Computed values

We ran GFN1-xTB (tight binding) on Ti₃TeO₅ [P31m] (remark: doubtful: it relaxed to a cell whose proportions differ from the given one's by over 8%) and found that its wavenumber of the lowest-lying optical phonon at the Brillouin zone centre (negative if imaginary) is -84.37 1/cm. When Ga₇P₅Sb₂ [R3m] is calculated with DFT-PBEsol, the wavenumber of the lowest-lying optical phonon at the Brillouin zone centre (negative if imaginary) is 31.03 1/cm. We ran DFT-HSE06 on TaSi₂C₃ [P3m1] and found that its wavenumber of the lowest-lying optical phonon at the Brillouin zone centre (negative if imaginary) is 83.49 1/cm. We ran PET-OMAD-S (machine-learned potential) on Ta₄Ti₂C₃ [P3m1] and found that its wavenumber of the lowest-lying optical phonon at the Brillouin zone centre (negative if imaginary) is 47.28 1/cm. When CaZnSe₂ [I4̄2d] is calculated with WC, the wavenumber of the lowest-lying optical phonon at the Brillouin zone centre (negative if imaginary) is 45.94 1/cm. We ran SevenNet-l3i5 (machine-learned potential) on Pd₂HfGe₂ [I4/mmm] and found that its wavenumber of the lowest-lying optical phonon at the Brillouin zone centre (negative if imaginary) is 52.86 1/cm. We ran SevenNet-0+D3(BJ) (machine-learned potential) on Y4S3O4 [Amm2] and found that its wavenumber of the lowest-lying optical phonon at the Brillouin zone centre (negative if imaginary) is 77.55 1/cm. When In3Al2GaSb6 [P31m] (+1.5% biaxial strain in the (0001) plane, other dimensions held) is calculated with DFT-r2SCAN, the wavenumber of the lowest-lying optical phonon at the Brillouin zone centre (negative if imaginary) is 39.79 1/cm. We ran DFT-PBEsol on M'-YTaO₄ [P2/c] ((100) in-plane biaxial strain of -2%) and found that its wavenumber of the lowest-lying optical phonon at the Brillouin zone centre (negative if imaginary) is 124.1 1/cm, its one-third of the trace of the high-frequency dielectric tensor is 4.758 and its static refractive index n(0) averaged over directions is 2.181. When SrPd₂SiSb [I4mm] is calculated with DFT-PBEsol, the wavenumber of the lowest-lying optical phonon at the Brillouin zone centre (negative if imaginary) is 43.56 1/cm. When KLaZr₂O₆ [Imm2] is calculated with MACE-MPA-0+D3(BJ) (machine-learned potential), the wavenumber of the lowest-lying optical phonon at the Brillouin zone centre (negative if imaginary) is -92.45 1/cm. When BaZn₄Si₃ [P4/mmm] is calculated with DFT-PBEsol, the wavenumber of the lowest-lying optical phonon at the Brillouin zone centre (negative if imaginary) is 52.35 1/cm, the basal-plane ρ_e-ph at 300 K is 23.15 micro-ohm cm, the ρ_ph(300 K) along c is 30.03 micro-ohm cm, the λ is 0.333 and the average distance an electron travels between collisions at 300 K is 10.23 nm. When TiO₂-II (sheared by +3.6% between the [001] and [100] axes) is calculated with DFT-r2SCAN, the wavenumber of the lowest-lying optical phonon at the Brillouin zone centre (negative if imaginary) is 145.5 1/cm, the one-third of the trace of the high-frequency dielectric tensor is 6.702 and the static refractive index n(0) averaged over directions is 2.589. Experiment gives unstrained TiO2 (phase not stated) a refractive index of 2.555 (single crystal, at 690.7 nm, 298 K). Experiment gives unstrained TiO2 (rutile, P42/mnm) an electronic permittivity of 7.37 (weighted mean over directions). We ran DFT-r2SCAN on Ga2Al5As2Sb5 [R3m] (+1.2% uniaxial strain along [0001]) and found that its wavenumber of the lowest-lying optical phonon at the Brillouin zone centre (negative if imaginary) is 31.08 1/cm. When Zn₂ScGa₃O₈ [R3̄m] (at the lattice parameters of Zn₂AlGa₃O₈) is calculated with DFT-r2SCAN, the wavenumber of the lowest-lying optical phonon at the Brillouin zone centre (negative if imaginary) is 117.5 1/cm, the one-third of the trace of the high-frequency dielectric tensor is 3.882, the static refractive index n(0) averaged over directions is 1.970 and the birefringence (n_e − n_o) is 0.013. We ran PET-OMat-S (machine-learned potential) on MgTiAuZn [F4̄3m] and found that its wavenumber of the lowest-lying optical phonon at the Brillouin zone centre (negative if imaginary) is 96.25 1/cm.